First-principles data

Task: estimate the PET-OMAD-S (machine-learned potential) result for HfSnZnN [Cmcm].
Answer: compression modulus 68 GPa

Q: What does r2SCAN+rVV10 give for CaMnTe2 [P-3m1]?
A: The compression modulus is 48 GPa.

Q: What does DFT (r2SCAN) give for intermetallic LuZnSn [P6_3mc, #186]?
A: The compression modulus is 74 GPa.

Task: estimate the DFT (r2SCAN) result for the titanium iron cobalt antimonide Ti2FeCoSb2 [R3m, #160].
Answer: compression modulus 129 GPa